First-principles data

Task: estimate the r²SCAN+rVV10 result for Ga4GeSb2Te in I-42m.
Answer: unit cell volume 437.0 Å³ and number of formula units Z 2

Q: What does r²SCAN+D3(BJ)+SOC give for InScSe3 in P21/m?
A: The volume of the conventional unit cell is 271.0 Å³ and the number of formula units Z is 2.

Task: estimate the PBEsol result for Rb2Hg3Ti2S8 in P-1.
Answer: conventional cell volume (15 atoms) 394.9 Å³

Task: estimate the r2SCAN result for Ti2Cs2TeSe3 in P1.
Answer: volume of the conventional unit cell 303.1 Å³ and number of formula units Z 1